Simulation summary

Formula	Symmetry	Functional	Result
BaCoF4	I4/mcm	r2SCAN+U	absolute difference between majority- and minority-spin VBM energies 0.36 eV; opposite-spin CBM relative to the overall CBM 0.78 eV
Sc6PdP2Se3	C2/m	r2SCAN	interband imaginary permittivity ε″ at 3 eV 8.4; interband imaginary permittivity ε″ at 5 eV 9.6